First-principles data

## InGa3N3Sb (Cm, monoclinic), fixed InAl3N3Sb cell
r2SCAN results
mean density of states in a window of roughly ±0.2 eV centred on E_F: 0.353 states/eV per atom

## Fe5Pt4Pd (Pmmm)
r2SCAN-L results
mean density of states in a window of roughly ±0.2 eV centred on E_F: 0.594 states/eV per atom
spin polarization around the Fermi energy: -43.84 %
highest spin magnetic moment among all atomic sites: 2.962 μ_B

## EuCa2Sn4 (Immm)
WC results
mean density of states in a window of roughly ±0.2 eV centred on E_F: 0.644 states/eV per atom
spin polarization around the Fermi energy: 30.27 %
highest spin magnetic moment among all atomic sites: 6.796 μ_B

## RuRhAl2 (Fm-3m, cubic)
r2SCAN results
mean density of states in a window of roughly ±0.2 eV centred on E_F: 0.260 states/eV per atom
Fermi-surface average of v_F: 8.925 10⁵ m/s
free-carrier plasma energy averaged over all directions: 6.476 eV
product of resistivity and electron mean free path, averaged over directions: 10.90 10⁻¹⁶ Ω m²

## BaGa5 (P6/mmm, hexagonal)
OFR2 results
mean density of states in a window of roughly ±0.2 eV centred on E_F: 0.461 states/eV per atom

## Hf3B2N (P-3m1, trigonal), fixed Hf3C2N cell
PBEsol+D3(BJ)-ATM results
mean density of states in a window of roughly ±0.2 eV centred on E_F: 0.218 states/eV per atom

## PbSi3CGe3 (P3m1, trigonal)
SCAN+rVV10 results
mean density of states in a window of roughly ±0.2 eV centred on E_F: 0.075 states/eV per atom

## Mn4AlC2As (P-6m2), (11-20) surface, 7.3 Å film
r2SCAN results
mean density of states in a window of roughly ±0.2 eV centred on E_F: 0.478 states/eV per atom
spin polarization around the Fermi energy: -1.33 %
highest spin magnetic moment among all atomic sites: 2.925 μ_B

## Ta7Ir (Pm-3)
vdW-DF-cx results
mean density of states in a window of roughly ±0.2 eV centred on E_F: 0.865 states/eV per atom

## Cd2STe (R-3m), at 2 GPa
LDA results
mean density of states in a window of roughly ±0.2 eV centred on E_F: 0.252 states/eV per atom
Fermi-surface average of v_F: 5.902 10⁵ m/s

## V2Mn3CoGe2 (R3m, rhombohedral)
r2SCAN results
remark: doubtful: the average over energy may be far from the value at the Fermi level itself, and can even change the other way
mean density of states in a window of roughly ±0.2 eV centred on E_F: 0.098 states/eV per atom

## Ti3GaC (Pm-3m, cubic), -1.5% biaxial strain parallel to (001)
vdW-DF results
mean density of states in a window of roughly ±0.2 eV centred on E_F: 0.677 states/eV per atom
total energy per atom referenced to zero strain: 6.851 meV atom⁻¹
mean in-plane stress (negative in compression): -5.168 GPa

## MgNiGa (I4mm, tetragonal), fixed MgPdGa cell
PBEsol results
mean density of states in a window of roughly ±0.2 eV centred on E_F: 0.429 states/eV per atom
Fermi-surface average of v_F: 6.014 10⁵ m/s
Hill shear modulus: 31.53 GPa
Hill-averaged Young's modulus: 79.06 GPa
elastic modulus C11: 82.67 GPa
elastic modulus C12: 59.73 GPa

## InTe2 (P-3m1, trigonal)
rVV10 results
mean density of states in a window of roughly ±0.2 eV centred on E_F: 0.621 states/eV per atom
Fermi-surface average of v_F: 7.243 10⁵ m/s
relative energy vs. the Cmcm polymorph: 38.79 meV atom⁻¹

## Y8Ag2Ga, (100) film, about 8 Å thick (on the ordered crystal's own axes), with Li for the outermost Ag
WC results
mean density of states in a window of roughly ±0.2 eV centred on E_F: 1.279 states/eV per atom

## Co3PdNi(001) surface (Cmcm, orthorhombic), 8.1 Å thick layer
r2SCAN results
mean density of states in a window of roughly ±0.2 eV centred on E_F: 0.840 states/eV per atom
spin polarization around the Fermi energy: -66.08 %
highest spin magnetic moment among all atomic sites: 2.134 μ_B

## TiTaCo2Si2 (Amm2, orthorhombic)
PBEsol results
mean density of states in a window of roughly ±0.2 eV centred on E_F: 0.772 states/eV per atom
Hill shear modulus: 37.37 GPa
Hill-averaged Young's modulus: 105.5 GPa
Poisson's ratio ν_H in the Hill approximation: 0.412
aggregate compressional wave velocity V_P: 5.353 km/s
S-wave velocity of the polycrystalline material: 2.072 km/s

## V6Ga2C (I4/mmm, tetragonal), +1.5% biaxial strain parallel to (100)
WC results
remark: doubtful: the cells may differ in a second way, such as a distortion that only some of them made, so their differences needn't come from the stated change
mean density of states in a window of roughly ±0.2 eV centred on E_F: 0.722 states/eV per atom

## TaPd2 (Immm, orthorhombic)
mBEEF results
mean density of states in a window of roughly ±0.2 eV centred on E_F: 0.567 states/eV per atom
Fermi-surface average of v_F: 5.249 10⁵ m/s

## W2Mo2CrC5 (Amm2, orthorhombic), -4.5% biaxial strain parallel to (001)
TPSS results
mean density of states in a window of roughly ±0.2 eV centred on E_F: 0.195 states/eV per atom

## YZrIn (I4mm, tetragonal)
N12 results
mean density of states in a window of roughly ±0.2 eV centred on E_F: 0.809 states/eV per atom
Fermi-surface average of v_F: 3.361 10⁵ m/s

## RuPt2(001) surface (I4/mmm, tetragonal), 5.8 Å thick layer
HISS results
remark: doubtful
mean density of states in a window of roughly ±0.2 eV centred on E_F: 0.722 states/eV per atom

## β-AuSe, uniaxial [001] strain of +1.5%, laterally clamped
rVV10 results
mean density of states in a window of roughly ±0.2 eV centred on E_F: 0.127 states/eV per atom
total energy per atom referenced to zero strain: 0.952 meV atom⁻¹
uniaxial normal stress (compression negative): 0.828 GPa

## Hf2Nb2CN2 (Imm2, orthorhombic)
PBEsol results
mean density of states in a window of roughly ±0.2 eV centred on E_F: 0.391 states/eV per atom
Hill shear modulus: 143.9 GPa
Hill-averaged Young's modulus: 362.9 GPa
Poisson's ratio ν_H in the Hill approximation: 0.261
aggregate compressional wave velocity V_P: 6.371 km/s
S-wave velocity of the polycrystalline material: 3.623 km/s